Compound	Space group	Method	Electronic permittivity by r2SCAN
NbTlO<sub>2</sub>Br<sub>2</sub>	Amm2, #38	r²SCAN	5.15
MgBeSi2P4	I-4	r²SCAN	8.33